First-principles data

intermetallic Zr2Nb2AlGa (space group I4mm) by PBEsol → unit cell volume 897.1 Å³, number of formula units Z 8, volume per atom 18.69 Å³
Co3Li4Sb5O16 (space group Cm) by r²SCAN+U+rVV10 → unit cell volume (112 atoms) 1335 Å³
wurtzite cadmium telluride by rev-vdW-DF2 → unit cell volume (Z = 2) 141.6 Å³
intermetallic RuAl5 (space group P4/mmm) by OFR2 → unit cell volume 91.04 Å³, number of formula units Z 1
thulium hafnium nitride (TmHfN2) (space group P4/mmm) by r²SCAN → unit cell volume 49.80 Å³, number of atoms in the cell 4
lead gold oxide (PbAu2O5) (space group Cmcm) by r²SCAN+rVV10 → unit cell volume (32 atoms) 439.4 Å³
titanium dioxide (anatase) by LDA+U → unit cell volume 137.2 Å³, number of atoms in the cell 12, volume per atom 11.44 Å³
ordered In0.5Al0.5P (space group P-4m2) by PBEsol → unit cell volume 90.93 Å³, number of atoms in the cell 4, volume per atom 22.73 Å³
strontium iridium oxide (Sr7Ir4O19) (space group P-1) by r²SCAN → unit cell volume 392.7 Å³, number of formula units Z 1
niobium tungsten oxide (NbWO4) (space group I-4m2) by r²SCAN → unit cell volume 135.4 Å³, number of formula units Z 2
ordered Cd0.25Zn0.75S0.5Se0.5 (space group R3m) by PBEsol → unit cell volume (hexagonal axes, 24 atoms) 529.0 Å³
ScAs3Se6 (space group P2_1/m) by r²SCAN+rVV10 → unit cell volume (Z = 2) 495.4 Å³
Sn2Na4Ba2SeS5Te2 (space group Cm) by PET-OMat-S+D3(BJ) (machine-learned potential) → unit cell volume 868.6 Å³, number of formula units Z 2
Na2S5 (sodium pentasulfide) (space group Pnma) by r²SCAN → unit cell volume 649.9 Å³, number of formula units Z 4
intermetallic IrPdHf2 (space group Fm-3m) by PBEsol → unit cell volume (Z = 4) 278.0 Å³
Fe3GaN (space group Pm-3m) by MS0 → unit cell volume (Z = 1) 49.90 Å³
AuS2Cl (space group C222_1) by PET-OMat-S+D3(BJ) (machine-learned potential) → unit cell volume 389.7 Å³, number of atoms in the cell 16
Al2Te3 (aluminum telluride) (space group Imm2) by r²SCAN → unit cell volume 327.2 Å³, number of formula units Z 2
Bi4Pb7Te11Se2 (space group P-1) by r²SCAN+rVV10 → unit cell volume 841.4 Å³, number of formula units Z 1
KO3Cl (space group R3m) by PET-MAD-S 1.6 (machine-learned potential) (remark: doubtful: it relaxed to a cell whose proportions differ from the given one's by over 8%) → unit cell volume (hexagonal axes, 15 atoms) 244.3 Å³
magnesium zinc selenide (MgZnSe2) (space group Cm) by MACE-MPA-0 (machine-learned potential) → unit cell volume 407.0 Å³, number of formula units Z 4
intermetallic HfNi4Ga3 (space group P4/mmm) by r²SCAN → unit cell volume 103.0 Å³, number of atoms in the cell 8
intermetallic MgNi3Sc4 (space group Im-3m) by TPSS → unit cell volume (16 atoms) 269.4 Å³
potassium gold barium antimonide (KAuBa2Sb2) (space group P-6m2) by PBEsol → unit cell volume 407.4 Å³, number of atoms in the cell 12
barium cobalt tungsten oxide (Ba2CoWO6) (space group Fm-3m) by revPBE+D3 → unit cell volume 533.6 Å³, number of atoms in the cell 40, volume per atom 13.34 Å³
copper mercury gallium telluride (CuHg2GaTe4) (space group I-42m) by r²SCAN → unit cell volume (Z = 2) 499.7 Å³, volume per atom 31.23 Å³
lanthanum iridium iron boride (LaIrFeB2) (space group I-4m2) by HISS → unit cell volume 147.6 Å³, number of atoms in the cell 10, volume per atom 14.76 Å³
CuAu-ordered copper gallium sulfide by PBEsol → unit cell volume 73.02 Å³, number of formula units Z 1
copper hafnium sulfide (Cu2HfS3) (space group C2/m) by PBEsol → unit cell volume (Z = 4) 427.9 Å³, volume per atom 17.83 Å³
Cs3PdSb (space group I-43m) by r²SCAN+rVV10 → unit cell volume 1671 Å³, number of formula units Z 8
ordered CdS0.2Te0.4Se0.4 (space group P1) by r²SCAN → unit cell volume (10 atoms) 304.7 Å³, volume per atom 30.47 Å³
sodium copper iodide (Na3CuI4) (space group R-3m) by PET-OMat-S (machine-learned potential) → unit cell volume (hexagonal axes) 752.9 Å³, number of atoms in the cell 24, volume per atom 31.37 Å³